Calculated properties

TcRuB₄ (Pmmn, no. 59), spin-orbit: if heavy
functional: r2SCAN
r2SCAN resistivity of a square wire of width 8 nm at room temperature, including any spin-orbit correction: 11.2 μΩ-cm

Sc₃Mg₂Pd₃ (P6₃/mcm, no. 193)
functional: r2SCAN
r2SCAN resistivity of a square wire of width 8 nm at room temperature, including any spin-orbit correction: 75.4 μΩ-cm
Drude relaxation time at room temperature (r2SCAN, with any spin-orbit correction): 7.8 fs
ρ_ph(77 K) from Ziman's formula (r2SCAN, with any SOC correction): 13.13 μΩ-cm
plasma frequency (r2SCAN, with any SOC correction): 2.95 eV
d ln ρ_e-ph/dT at room temperature (r2SCAN, SOC-corrected where applicable): 0.354 % per K
maximum-to-minimum directional resistivity ratio from r2SCAN with any spin-orbit coupling correction: 1.31

Cu3AsSe4 (I-42m)
functional: r2SCAN
r2SCAN resistivity of a square wire of width 8 nm at room temperature, including any spin-orbit correction: 126.0 μΩ-cm
Drude relaxation time at room temperature (r2SCAN, with any spin-orbit correction): 20.0 fs
ρ_ph(77 K) from Ziman's formula (r2SCAN, with any SOC correction): 13.03 μΩ-cm
plasma energy ħω_p (r2SCAN): 1.87 eV
d ln ρ_e-ph/dT at room temperature (r2SCAN, SOC-corrected where applicable): 0.352 % per K
maximum-to-minimum directional resistivity ratio from r2SCAN with any spin-orbit coupling correction: 1.23

Ni₃InGaGe (P-6m2, no. 187), spin-orbit: if heavy
functional: r2SCAN
r2SCAN resistivity of a square wire of width 8 nm at room temperature, including any spin-orbit correction: 9.8 μΩ-cm